DFT results

MnNiCuGa in F-43m, #216 by r2SCAN meta-GGA => mean Bader basin volume (Mn) 11.2 Å³, mean Bader basin volume (Ni) 12.6 Å³, mean Bader basin volume (Cu) 12.2 Å³, mean Bader basin volume (Ga) 13.5 Å³